Compound, Space group, Case, Theory, Remark, Result, observed
MoAlSc2O6, R3, at T = 600 K, r2SCAN+U, -, lattice thermal conductivity (a) 5.9 W/(m K); lattice thermal conductivity (b) 5.9 W/(m K); lattice thermal conductivity (c) 5.9 W/(m K), -
Mn2CrV, P4/mmm, -, DFT (r2SCAN), -, formation energy -0.1 eV per atom, -
V2C, Pnma, "(100) surface, ending in V over C", DFT (r2SCAN), -, outer atoms move out from slab middle (V) -0.20 Å, -
Zr3GeO, Cmcm, -, DFT (r2SCAN), -, shear modulus 82 GPa; Young's modulus 211 GPa, -
"Sb in place of Si at the interface of SiO2 on Si(110), graded model", -, 1.59×10¹⁴ per cm², DFT (r2SCAN), another sort of site lies lower; a nearly equal site gives another shift; an idealized interface; this method failed its lab check, segregation energy (from the interior of Si) -0.10 eV, -
NpFr2O2Br4, P2_1/c, -, r2SCAN+U, -, net magnetic moment 0.0 μB per atom, -
TaGa2Te5, P-1, -, r2SCAN+rVV10, -, formation energy -0.3 eV per atom, -
Co2NiSi2, P4/mbm, -, DFT (r2SCAN), -, net magnetic moment 0.0 μB per atom, -
FrAt, Pm-3m, "Br substituting for At, 1 in 16", hybrid DFT (HSE06), -, lattice constant a 4.784 Å; mean distance from the doped site to its 8 nearest neighbours 4.056 Å; change in volume per atom -1.293 %, -
pyrargyrite Ag3SbS3, R3c, -, r2SCAN+rVV10, -, field gradient Vzz (S) 9.06 ×10²¹ V/m²; field gradient's asymmetry (S) 0.09; quadrupole coupling size (S) 15.2 MHz; highest NQR line (S) 7.61 MHz, -
NbInO4, P2/c, niobium self-interstitial, hybrid DFT (HSE06), -, emission width at 300 K (hole capture at charge +4) 0.73 eV, -
CoMg2H5, I4mm, -, DFT (r2SCAN), -, formation energy -0.3 eV per atom, "CoMg2H5 (P4/nmm): formation enthalpy = -215 kJ/mol, or -0.279 eV/atom"
CaSrSi, Pnma, -, DFT (r2SCAN), -, electronic permittivity 12.2; ionic permittivity 12.4; refractive index 3.49; birefringence 0.046; reflectance below the gap 0.307; electronic polarisability 17.1 Å³ per formula unit, -
Cu10MgO26P6, P-1, -, r2SCAN+U, -, energy above hull 34 meV/atom; density 4.26 g/cm³, -
NpCaKBr6, P-31c, -, r2SCAN+U, -, "sizes of spin moments (with spin-orbit coupling, Np) 3.65 μB; net spin moment (with spin-orbit coupling) 3.88 μB per formula unit", -
rhombohedral KPrO2(0001)/orthorhombic Zn2SnO4(101) [spinel (111)] interface, -, -, r2SCAN+rVV10 with HSE06 band edges, 4f levels left out, valence offset (film less substrate) 1.26 eV; conduction offset (film less substrate) 3.47 eV, -
AgPdO2, P2/m, -, DFT (r2SCAN), -, nearest neighbours (Pd–O) 2.01 Å; nearest neighbours (Ag–O) 2.10 Å, -
marcasite-type RuAs2, Pnnm, "Ru 3d core level, reference: ruthenium, in space group 194", DFT (r2SCAN), -, binding energy from the valence band top 279.51 eV; binding energy shift -0.49 eV; initial state part of the shift -0.99 eV; screening part of the shift 0.51 eV, -
InAlP2(001)–LaZn interface, -, -, DFT (r2SCAN), -, interface energy -1.91 J/m², -
LaSr, P4/nmm, -, DFT (r2SCAN), -, nearest neighbours (La–La) 3.68 Å; nearest neighbours (Sr–Sr) 4.01 Å, -
GaBi3S6, Cmc2_1, -, r2SCAN+rVV10, -, energy above hull 34 meV/atom; cohesive energy 3.42 eV/atom; density 6.05 g/cm³; formation energy with spin-orbit coupling -0.406 eV/atom, -
La2Ru3, Cmce, -, DFT (r2SCAN), -, interband ε2 (0.5 eV) 84; interband ε2 (0.75 eV) 49; interband ε2 (1 eV) 40; interband ε2 (1.25 eV) 36; interband ε2 (1.5 eV) 32; interband ε2 (2 eV) 28, -
C32H28Cu2N4O12, P-1, -, r2SCAN+rVV10, -, volume 9 Å³ per atom, -
CaSrP2, P-62m, -, r2SCAN+rVV10, -, volume 26 Å³ per atom, -